Calculated properties

Within HSE12s, Ge7C in Pm is found to have a bulk modulus of 87 GPa. Within r2SCAN, Y2Pt3Cu in P63/mmc is found to have a mean Bader basin volume (Y) of 14.7 Å³, a mean Bader basin volume (Pt) of 22.0 Å³ and a mean Bader basin volume (Cu) of 13.2 Å³. Hf3GeO8 in P-43m was studied in r2SCAN, where its lowest optical phonon at the zone centre (negative if imaginary) equals 106.5 cm⁻¹, its mean lattice thermal conductivity at 300 K equals 7.128 W/(m K) and its mean lattice thermal conductivity at 300 K with a single isotope of each element equals 7.149 W/(m K). CuZnP2O7 in P-1 was studied in r2SCAN, where its rms displacement at 298 K (P, a) equals 0.067 Å, its rms displacement at 298 K (P, b) equals 0.064 Å, its rms displacement at 298 K (P, c) equals 0.079 Å, its rms displacement at 298 K (O, a) equals 0.090 Å, its rms displacement at 298 K (O, b) equals 0.083 Å and its rms displacement at 298 K (O, c) equals 0.103 Å. Within r²SCAN+rVV10, Hg3InAsSCl4 in P63mc is found to have a nearest neighbours (In–Cl) of 2.36 Å, a nearest neighbours (Hg–S) of 2.43 Å and a nearest neighbours (Hg–As) of 2.48 Å. Within r²SCAN+rVV10, cubic SrO (100) on a polar orthorhombic ZrO2 (100) substrate is found to have a work of separation of 1.31 J/m², a shortest distance across of 2.18 Å and an interface dipole of -3.01 eV. Hf3ZrN4 in P63/mmc was studied in r²SCAN, with independent particles, where its film's extinction coefficient k at 365 nm equals 1.11 and its film's refractive index n at 365 nm equals 1.13. ordered Cd0.75Zn0.25Se0.625Te0.375 in P3m1 was studied in r2SCAN, where its lowest optical phonon at the zone centre (negative if imaginary) equals 16.15 cm⁻¹. Within r²SCAN+rVV10, K3CeBi3S8 (potassium cerium bismuth sulfide) in R-3m is found to have a formation energy of -1.15 eV/atom. Within r2SCAN, YInS2 (yttrium indium sulfide) in R-3m is found to have a formation energy of -1.64 eV/atom. Sn on As's site in GeSi2As3 in C2/m (site 4i at 0.34 0 0.95, in the growth that favours it most) was studied in r²SCAN+rVV10 with HSE06 band edges, where its formation energy with Fermi level at valence band top (charge 0) equals 1.35 eV and its formation energy with Fermi level at valence band top (charge -1) equals 1.41 eV. Te vacancy in Ga2Te3 in Cc (site 4a at 0.13 0.42 0.36, in the growth that favours it most) was studied in r²SCAN+rVV10 with HSE06 band edges, where its formation energy with Fermi level at valence band top (charge 0) equals 1.19 eV, its formation energy with Fermi level at valence band top (charge -1) equals 2.10 eV and its formation energy with Fermi level at valence band top (charge -2) equals 3.06 eV. Ca2NiSi3 (calcium nickel silicide) in Fmmm was studied in r2SCAN, where its states at the Fermi level per eV per atom of its element (Ca 3d) equals 0.26, its states at the Fermi level per eV per atom of its element (Ni 3d) equals 0.48 and its states at the Fermi level per eV per atom of its element (Si 3p) equals 0.33. the Ta-Rh-Pt compound TaRh4Pt2 in P1 was studied in r2SCAN, where its states at the Fermi level equals 0.86 per eV per atom. Within TM, ordered Hf0.5Zr0.5Mn2 in F-43m (ε_[110] = +0.5%, uniaxial) is found to have a net magnetic moment of 0.51 μB/atom. Within r2SCAN, CaLaZn2Si2 in P-3m1 is found to have a mean interband ε2 from 800 to 2500 nm of 13.